r²SCAN run on Nb₁₀Si₆C (P3̄1m, trigonal) finished: vibrational entropy (50 K) = 17 J/(mol K), vibrational entropy (100 K) = 94 J/(mol K), vibrational entropy (200 K) = 265 J/(mol K), vibrational entropy (298 K) = 401 J/(mol K), vibrational entropy (600 K) = 675 J/(mol K), vibrational entropy (1000 K) = 886 J/(mol K)
r²SCAN run on SnV₄O₁₂ (C2, monoclinic) finished: isochoric heat capacity (50 K) = 61 J/(mol K), isochoric heat capacity (100 K) = 139 J/(mol K), isochoric heat capacity (200 K) = 243 J/(mol K), isochoric heat capacity (298 K) = 303 J/(mol K), isochoric heat capacity (600 K) = 379 J/(mol K), isochoric heat capacity (1000 K) = 406 J/(mol K)
PET-MAD, harmonic, at constant volume, on a structure that the potential relaxed and DFT didn't run on Pb₃ZrO₅ (P2₁/c, monoclinic) finished: harmonic heat capacity at 298 K by a learned potential = 188.1 J/(mol K)
r²SCAN+U+rVV10 run on NaMnI₄ (C2/m, monoclinic) finished: energy above hull = 108 meV/atom, states at Fermi level = 0.41 per eV per atom, unenhanced Sommerfeld coefficient = 5.82 mJ/(mol K²), density = 4.66 g/cm³, formation energy with spin-orbit coupling = -0.806 eV/atom
PBEsol+DMFT run on Ti₃Au₄ (I4/mmm, tetragonal), (100) slab, 5.0 Å film finished: electronic heat capacity coefficient γ = 46.536 mJ/(mol K²)
r²SCAN run on EuIr2P2 (P3221) finished: isochoric heat capacity (50 K) = 36.5 J/(mol K), isochoric heat capacity (100 K) = 68.5 J/(mol K), isochoric heat capacity (200 K) = 99.0 J/(mol K), isochoric heat capacity (298 K) = 111.0 J/(mol K), isochoric heat capacity (600 K) = 121.0 J/(mol K), isochoric heat capacity (1000 K) = 123.5 J/(mol K)
PBEsol+DMFT run on VMnAl (I4mm, tetragonal) finished: electronic heat capacity coefficient γ = 11.103 mJ/(mol K²)
PBEsol+DMFT run on ScTi₄Al₅ (P4/mmm, tetragonal) finished: electronic heat capacity coefficient γ = 27.18 mJ/(mol K²)
r²SCAN run on Sr₂Pt₂Sn₃ (C2/m, monoclinic) finished: energy above hull = 114 meV/atom, cohesive energy = 4.28 eV/atom, states at Fermi level = 0.46 per eV per atom, unenhanced Sommerfeld coefficient = 7.63 mJ/(mol K²), density = 8.72 g/cm³, formation energy with spin-orbit coupling = -0.725 eV/atom
r²SCAN run on La₃TaPd₁₂ (P4/mmm, tetragonal) finished: energy above hull = 15 meV/atom, cohesive energy = 5.03 eV/atom, states at Fermi level = 0.15 per eV per atom, unenhanced Sommerfeld coefficient = 5.8 mJ/(mol K²), density = 11.01 g/cm³, formation energy with spin-orbit coupling = -0.718 eV/atom
r²SCAN run on TaFePd₆ (P4/mmm, tetragonal) finished: energy above hull = 0.0 meV/atom, cohesive energy = 5.00 eV/atom, states at Fermi level = 0.35 per eV per atom, unenhanced Sommerfeld coefficient = 6.64 mJ/(mol K²), density = 12.28 g/cm³, formation energy with spin-orbit coupling = -0.346 eV/atom
PBEsol+DMFT run on Co₉ZnGa₂ (P4/mmm, tetragonal), -4.5% biaxial strain in the (001) plane, other dimensions held finished: electronic heat capacity coefficient γ = 100.00 mJ/(mol K²)
r²SCAN run on LaAg3Sn2 (C2/m) finished: energy above hull = 35 meV/atom, cohesive energy = 3.54 eV/atom, states at Fermi level = 0.29 per eV per atom, unenhanced Sommerfeld coefficient = 4.02 mJ/(mol K²), density = 8.36 g/cm³, formation energy with spin-orbit coupling = -0.361 eV/atom
r²SCAN run on La₃CuAl₄ (Pmmn, orthorhombic) finished: energy above hull = 62 meV/atom, cohesive energy = 4.17 eV/atom, states at Fermi level = 0.63 per eV per atom, unenhanced Sommerfeld coefficient = 11.92 mJ/(mol K²), density = 4.90 g/cm³
r²SCAN run on YbPuGe₂O₇ (C2, monoclinic) finished: energy above hull = 42 meV/atom, cohesive energy = 5.63 eV/atom, states at Fermi level = 0.78 per eV per atom, unenhanced Sommerfeld coefficient = 20.1 mJ/(mol K²), density = 7.10 g/cm³, formation energy with spin-orbit coupling = -2.644 eV/atom
r²SCAN+rVV10 run on LaAs₂ (P2₁/c, monoclinic) finished: isochoric heat capacity (50 K) = 27.3 J/(mol K), isochoric heat capacity (100 K) = 54.0 J/(mol K), isochoric heat capacity (200 K) = 68.4 J/(mol K), isochoric heat capacity (298 K) = 71.7 J/(mol K), isochoric heat capacity (600 K) = 74.1 J/(mol K), isochoric heat capacity (1000 K) = 74.7 J/(mol K)
PBEsol+DMFT run on TaVAl (Imma, orthorhombic) finished: electronic heat capacity coefficient γ = 6.618 mJ/(mol K²)
r²SCAN+rVV10 run on BaHfSe₃ (P1̄, triclinic) finished: vibrational entropy (50 K) = 46.5 J/(mol K), vibrational entropy (100 K) = 102.5 J/(mol K), vibrational entropy (200 K) = 178.0 J/(mol K), vibrational entropy (298 K) = 225.0 J/(mol K), vibrational entropy (600 K) = 311.0 J/(mol K), vibrational entropy (1000 K) = 374.5 J/(mol K)
r²SCAN+rVV10 run on glassy bismuth aluminum tellurium oxide (Bi₀.₃₅Al₀.₁₉Te₀.₄₆O₁.₇₃) (remark: a learned potential made the glass) finished: vibrational entropy at 300 K = 2.95 k_B per atom, zero-point energy = 62.2 meV/atom
r²SCAN run on Zr₂PtAl₃ (R3̄m, rhombohedral) finished: energy above hull = 0.0 meV/atom, cohesive energy = 5.53 eV/atom, states at Fermi level = 0.29 per eV per atom, unenhanced Sommerfeld coefficient = 4.14 mJ/(mol K²), density = 7.36 g/cm³, formation energy with spin-orbit coupling = -0.884 eV/atom
r²SCAN run on Y2RuSn2 (Ibam) finished: energy above hull = 104 meV/atom, cohesive energy = 4.82 eV/atom, states at Fermi level = 0.47 per eV per atom, unenhanced Sommerfeld coefficient = 5.55 mJ/(mol K²), density = 6.85 g/cm³, formation energy with spin-orbit coupling = -0.612 eV/atom
PBEsol+DMFT run on Ta₁₀VMo (I4/mmm, tetragonal) finished: electronic heat capacity coefficient γ = 40.51 mJ/(mol K²)
r²SCAN run on a-Zr-B-Si (13 at.% B and 8 at.% Si, balance Zr) (remark: a learned potential made the glass) finished: vibrational entropy at 300 K = 4.05 k_B per atom, zero-point energy = 35.0 meV/atom
r²SCAN run on ScZrIn (P63/mmc) finished: energy above hull = 1 meV/atom, cohesive energy = 4.46 eV/atom, states at Fermi level = 0.39 per eV per atom, unenhanced Sommerfeld coefficient = 2.79 mJ/(mol K²), density = 6.11 g/cm³